Within r2SCAN+D3(BJ), MgVPO2F8 in Cm (remark: doubtful: two programs disagree under rVV10) is found to have a cell length a of 8.400 Å and a c of 7.650 Å.
Rb2In2PbSn in P4mm was studied in r2SCAN, where its cell length a equals 4.961 Å, its c equals 8.961 Å, its theoretical density equals 5.470 g/cc and its average nearest-neighbor distance equals 3.282 Å.